First-principles data

ZrTaGa in Fmmm
functional: r2SCAN
volume of the conventional unit cell (24 atoms): 438.5 Å³

AlNi2 in I4/mmm
functional: MS-PBEl
volume of the conventional unit cell (6 atoms): 67.94 Å³

hexagonal boron nitride
functional: optB88-vdW
volume of the conventional unit cell: 35.93 Å³
number of formula units Z: 2

Al2Ba2O5 in P4/mmm
functional: LDA
volume of the conventional unit cell (Z = 1): 116.6 Å³
volume per atom: 12.95 Å³

TlAlSnTe3 in Cmcm
functional: r2SCAN+rVV10
volume of the conventional unit cell (Z = 4): 787.4 Å³

O24ScV15 in P1
functional: r2SCAN+U
volume of the conventional unit cell (Z = 1): 409.6 Å³

AlGaO8P2 in C2
functional: PBEsol
volume of the conventional unit cell: 352.4 Å³
number of formula units Z: 2
volume per atom: 14.68 Å³

B4 magnesium selenide
functional: PBE
volume of the conventional unit cell (Z = 2): 110.0 Å³

CaSn3 in Pm-3m
functional: r2SCAN
volume of the conventional unit cell: 106.4 Å³
number of atoms in the cell: 4

gallium nitride (GaN)
functional: PBEsol
volume of the conventional unit cell (4 atoms): 47.32 Å³

AgAuInPd in P42/mmc
functional: r2SCAN+SOC
volume of the conventional unit cell (8 atoms): 138.8 Å³

AgIr2LiO6 in R3
functional: MACE-MPA-0 (machine-learned potential)
volume of the conventional unit cell (hexagonal axes): 329.2 Å³
number of atoms in the cell: 30

C2PSnTa4 in P-6m2
functional: LAK
volume of the conventional unit cell: 119.9 Å³
number of formula units Z: 1
volume per atom: 14.98 Å³

L10 FeNi in P4/mmm
functional: EAM (force field)
volume of the conventional unit cell: 22.67 Å³
number of atoms in the cell: 2
volume per atom: 11.33 Å³

GeK4P4Si in I222
functional: r2SCAN
volume of the conventional unit cell: 555.9 Å³
number of formula units Z: 2

lithium dimolybdate (Li2Mo2O7) in C2
functional: r2SCAN
volume of the conventional unit cell (22 atoms): 434.1 Å³

C5Hf2NbTa2 in Imm2
functional: r2SCAN
volume of the conventional unit cell: 232.7 Å³
number of atoms in the cell: 20

CMoSiZr in R3m
functional: r2SCAN
volume of the conventional unit cell (hexagonal axes): 174.6 Å³
number of formula units Z: 3

Ba2Pt3AgSn4 in P-4m2
functional: HSE06
volume of the conventional unit cell (10 atoms): 246.0 Å³
volume per atom: 24.60 Å³

C54 titanium digermanide in Fddd
functional: r2SCAN
volume of the conventional unit cell: 380.0 Å³
number of formula units Z: 8

HfO8Ru2Ti in Cmm2
functional: LDA
volume of the conventional unit cell: 252.6 Å³
number of formula units Z: 2

Ni2O9Sr4Y2 in Fmmm
functional: PBE+U
volume of the conventional unit cell (68 atoms): 1144 Å³
volume per atom: 16.83 Å³

AlBiF6 in R-3
functional: r2SCAN+rVV10
volume of the conventional unit cell (hexagonal axes, 24 atoms): 315.6 Å³
volume per atom: 13.15 Å³

ZrTe2 in R-3m
functional: r2SCAN+D3(BJ)
volume of the conventional unit cell (hexagonal axes, Z = 6): 564.5 Å³